First-principles data

According to DFT-PBEsol, ZrGeSi (C2/c) has a volume of the unit cell (Z = 4) of 203.1 Å³. According to r2SCAN+rVV10, MoB$_2$ (molybdenum diboride) (No. 194) has a cell volume V of 109.0 Å³ and a number of atoms in the cell of 12. According to DFT-r2SCAN, Ca2PaN3 (C2/m) has a conventional cell volume (24 atoms) of 368.9 Å³. At the DFT-r2SCAN level, Hf2 In3 Sc1 (No. 65) shows a conventional cell volume (Z = 2) of 258.7 Å³ and a volume per atom of 21.56 Å³. According to rVV10, As2 Sb2 Se3 Te3 (No. 10) has a cell volume V of 294.7 Å³ and a number of formula units Z of 1. At the DFT-r2SCAN level, Mg3 S4 Se2 Zn3 (No. 99) shows a unit cell volume (Z = 1) of 214.8 Å³ and a volume per atom of 17.90 Å³. At the PBEsol, at 300 K with vibrations, on the crystal relaxed again in that level, La1 Ru4 Sb12 (No. 204) shows a cell volume V of 802.7 Å³ and a number of atoms in the cell of 34. At the r2SCAN+rVV10 level, 2H-copper scandium oxide (No. 194) shows a cell volume V of 100.8 Å³, a number of atoms in the cell of 8 and a volume per atom of 12.60 Å³. According to r2SCAN+rVV10, BaAs3 (C2/m) has a cell volume V of 439.0 Å³, a number of atoms in the cell of 16 and a volume per atom of 27.44 Å³. According to MACE-MPA-0 (machine-learned potential), C2 Cu1 Hf4 S1 (No. 187) has a conventional cell volume of 122.1 Å³, a number of atoms in the cell of 8 and a volume per atom of 15.27 Å³. According to DFT-r2SCAN, BaCaGa (P4/nmm) has a unit-cell volume (Z = 2) of 220.0 Å³. At the r2SCAN+rVV10 level, La3SiN (Pnma) shows a cell volume V (Z = 4) of 498.2 Å³. According to DFT-PBEsol, C4 N5 Nb5 Sc4 (No. 164) has a unit cell volume (18 atoms) of 197.5 Å³. According to r2SCAN+SOC, Li1 Zn3 (No. 194) has a cell volume of 110.1 Å³ and a number of atoms in the cell of 8. According to DFT-PBEsol, At1 P1 Sr2 (No. 166) has a unit cell volume (hexagonal axes, 12 atoms) of 414.0 Å³ and a volume per atom of 34.50 Å³. At the DFT-r2SCAN level, Ga1 N3 Zn3 (No. 10) shows a volume of the conventional unit cell of 162.7 Å³, a number of formula units Z of 2 and a volume per atom of 11.62 Å³. According to PET-OMAD-S (machine-learned potential), NbAl$_3$ (niobium trialuminide) (No. 166) has a volume of the unit cell (hexagonal axes) of 186.5 Å³, a number of atoms in the cell of 12 and a volume per atom of 15.54 Å³. At the DFT-r2SCAN level, B1 Ga1 Mo2 (No. 194) shows a cell volume of 108.5 Å³ and a number of formula units Z of 2. At the DFT-r2SCAN level, B1 H1 Mg1 (No. 166) shows a volume of the conventional unit cell (hexagonal axes) of 179.5 Å³ and a number of formula units Z of 6. At the r2SCAN+D3(BJ) level, S1 Ta2 (No. 129) shows a volume of the conventional unit cell of 100.4 Å³ and a number of atoms in the cell of 6. According to DFT-PBEsol, As2 Ba1 Sb1 (No. 12) has a cell volume (Z = 4) of 457.5 Å³ and a volume per atom of 28.59 Å³. According to PET-MAD-S 1.6 (machine-learned potential), In4P3As (Amm2) has a cell volume V (16 atoms) of 422.1 Å³ and a volume per atom of 26.38 Å³. At the r2SCAN+rVV10 level, Nb1 P1 Se1 (No. 71) shows a volume of the unit cell (12 atoms) of 209.3 Å³. According to DFT-r2SCAN, Ba2 Br1 In1 O3 (No. 129) has a unit cell volume of 283.5 Å³ and a number of formula units Z of 2.